r²SCAN+rVV10 predicts that amorphous Zr0.51Si0.49O2 (remark: a learned potential made the glass) has a vibrational entropy at 300 K of 2.01 k_B per atom and a zero-point energy of 85.6 meV/atom.
r²SCAN+rVV10 gives amorphous B-C (20 at.% C, balance B, mass density 1.972 g cm⁻³) (remark: a learned potential made the glass) a vibrational entropy at 300 K of 0.959 k_B per atom and a zero-point energy of 121 meV/atom.
r²SCAN+rVV10 gives amorphous Ti0.61Zr0.39O2 (remark: a learned potential made the glass) a vibrational entropy at 300 K of 2.12 k_B per atom and a zero-point energy of 72.4 meV/atom.
r²SCAN+rVV10 predicts that amorphous As0.08Te0.84Se0.08 (remark: a learned potential made the glass) has a vibrational entropy at 300 K of 6.12 k_B per atom and a zero-point energy of 17.1 meV/atom.
r²SCAN+rVV10 gives amorphous Ge0.43Te0.33Se0.24 (remark: a learned potential made the glass) a vibrational entropy at 300 K of 5.24 k_B per atom and a zero-point energy of 23.2 meV/atom.
r²SCAN+rVV10 gives amorphous Ge0.46As0.18Se0.36 (remark: a learned potential made the glass) a vibrational entropy at 300 K of 4.62 k_B per atom and a zero-point energy of 28.2 meV/atom.
r²SCAN+rVV10 predicts that amorphous Sn0.08Ge0.28Te0.64 (remark: a learned potential made the glass) has a vibrational entropy at 300 K of 5.77 k_B per atom and a zero-point energy of 19.1 meV/atom.
r²SCAN+rVV10 gives amorphous Si-N (32 at.% N, balance Si, mass density 2.447 g cm⁻³) (remark: a learned potential made the glass) a vibrational entropy at 300 K of 1.80 k_B per atom and a zero-point energy of 83.8 meV/atom.
r²SCAN+rVV10 predicts that a-Se-Te-Ge (35 at.% Te and 17 at.% Ge, balance Se) (remark: a learned potential made the glass) has a vibrational entropy at 300 K of 5.38 k_B per atom and a zero-point energy of 23.6 meV/atom.
r²SCAN+rVV10 predicts that amorphous Ge0.28As0.36S0.36 (remark: a learned potential made the glass) has a vibrational entropy at 300 K of 4.03 k_B per atom and a zero-point energy of 35.6 meV/atom.
r²SCAN+rVV10 predicts that amorphous Al53Si47 oxide (remark: a learned potential made the glass) has a vibrational entropy at 300 K of 1.67 k_B per atom and a zero-point energy of 97.7 meV/atom.
r²SCAN+rVV10 predicts that amorphous Ge0.5Te0.19Se0.31 (remark: a learned potential made the glass) has a vibrational entropy at 300 K of 5.08 k_B per atom and a zero-point energy of 24.1 meV/atom.
r²SCAN+rVV10 gives amorphous Sb13Se48Te39 (remark: a learned potential made the glass) a vibrational entropy at 300 K of 5.75 k_B per atom and a zero-point energy of 19.7 meV/atom.
r2SCAN gives amorphous Ta0.76Ni0.12Si0.12 (remark: a learned potential made the glass) a vibrational entropy at 300 K of 4.40 k_B per atom and a zero-point energy of 29.0 meV/atom.
r²SCAN+rVV10 gives amorphous In89W11 oxide (remark: a learned potential made the glass) a vibrational entropy at 300 K of 2.71 k_B per atom and a zero-point energy of 62.1 meV/atom.
r²SCAN+rVV10 gives amorphous Ge0.4Te0.08Se0.52 (remark: a learned potential made the glass) a vibrational entropy at 300 K of 4.88 k_B per atom and a zero-point energy of 26.7 meV/atom.
r2SCAN gives amorphous Zr0.67W0.28Si0.05 (remark: a learned potential made the glass) a vibrational entropy at 300 K of 4.64 k_B per atom and a zero-point energy of 25.9 meV/atom.
r²SCAN+rVV10 gives amorphous Si0.6Bi0.25Hf0.15O1.88 (remark: a learned potential made the glass) a vibrational entropy at 300 K of 2.25 k_B per atom and a zero-point energy of 86.4 meV/atom.
r2SCAN predicts that amorphous Fe0.57Si0.11B0.32 (remark: a learned potential made the glass) has a vibrational entropy at 300 K of 2.57 k_B per atom and a zero-point energy of 59.0 meV/atom.
r²SCAN+rVV10 predicts that amorphous Sn0.75Ga0.16In0.09Ox (remark: a learned potential made the glass) has a vibrational entropy at 300 K of 2.38 k_B per atom and a zero-point energy of 68.6 meV/atom.
r²SCAN+rVV10 gives amorphous Si0.12Se0.88 (remark: a learned potential made the glass) a vibrational entropy at 300 K of 4.97 k_B per atom and a zero-point energy of 29.7 meV/atom.
r²SCAN+rVV10 gives amorphous Zn0.55Sn0.3In0.15Ox (remark: a learned potential made the glass) a vibrational entropy at 300 K of 2.67 k_B per atom and a zero-point energy of 61.7 meV/atom.
r²SCAN+rVV10 predicts that amorphous S-As (30 at.% As, balance S) (remark: a learned potential made the glass) has a vibrational entropy at 300 K of 4.05 k_B per atom and a zero-point energy of 39.0 meV/atom.
r²SCAN+rVV10 predicts that amorphous La0.36Ge0.09Te0.55O1.82 (remark: a learned potential made the glass) has a vibrational entropy at 300 K of 3.02 k_B per atom and a zero-point energy of 59.4 meV/atom.